Simulation summary

ZrTiN2 [P4/mmm] by SevenNet-l3i5 (machine-learned potential) → volume of the conventional unit cell 44.37 Å³, number of formula units Z 1, volume per atom 11.09 Å³
SrCaV2O7 [C2] by DFT-r2SCAN → volume of the conventional unit cell 340.3 Å³, number of formula units Z 2, volume per atom 15.47 Å³
C2ScTlZn [No. 115] by DFT-PBE → volume of the conventional unit cell (5 atoms) 86.92 Å³, volume per atom 17.38 Å³
Ca2MgAu2In3 [Cm] by DFT-r2SCAN → volume of the conventional unit cell (Z = 2) 376.8 Å³
TlAlPAs [P-4m2] by DFT-PBEsol → volume of the conventional unit cell 198.0 Å³, number of formula units Z 2, volume per atom 24.75 Å³
Al4CaIrSi2 [No. 123] by r2SCAN-L → volume of the conventional unit cell 142.6 Å³, number of atoms in the cell 8
Cd5Mg2Te7 [No. 160] by DFT-PBEsol → volume of the conventional unit cell (hexagonal axes) 1431 Å³, number of formula units Z 3
cubic perovskite BaO3Ti by DFT-PBEsol → volume of the conventional unit cell (5 atoms) 62.57 Å³